Calculated properties

With r2SCAN+rVV10, we obtain for C5H14AsF3O2P2 (P-1, No. 2) an As 4p orbital occupancy per atom of 1.4, an occupied As 4p band center relative to the valence band maximum of -4.42 eV, a P 3p orbital occupancy per atom of 1.7, an occupied P 3p band center relative to the valence band maximum of -4.31 eV, an O 2p orbital occupancy per atom of 5.0 and an occupied O 2p band center relative to the valence band maximum of -2.00 eV.
Calculations on Zr2Co21B6 (Fm-3m) with r2SCAN meta-GGA yield a Zr 4d orbital occupancy per atom of 3.2, a mean energy of the filled zirconium 4d states measured from the Fermi level of -2.95 eV, a Co 3d orbital occupancy per atom of 7.8, a mean energy of the filled cobalt 3d states measured from the Fermi level of -2.56 eV, a B 2p orbital occupancy per atom of 2.9 and a mean energy of the filled boron 2p states measured from the Fermi level of -4.60 eV.
With r2SCAN meta-GGA, we obtain for intermetallic Pr3Pt4 (R-3, No. 148) a Pr 5d orbital occupancy per atom of 2.1, a mean energy of the filled praseodymium 5d states measured from the Fermi level of -3.08 eV, a Pt 5d orbital occupancy per atom of 9.0 and a mean energy of the filled platinum 5d states measured from the Fermi level of -3.10 eV.
Calculations on strontium palladium arsenide (Sr2Pd6As) (C2/m, No. 12) with r2SCAN meta-GGA yield a Pd 4d orbital occupancy per atom of 9.4, a mean energy of the filled palladium 4d states measured from the Fermi level of -2.75 eV, an As 4s orbital occupancy per atom of 1.6, a mean energy of the filled arsenic 4s states measured from the Fermi level of -11.97 eV, an As 4p orbital occupancy per atom of 3.6 and a mean energy of the filled arsenic 4p states measured from the Fermi level of -4.44 eV.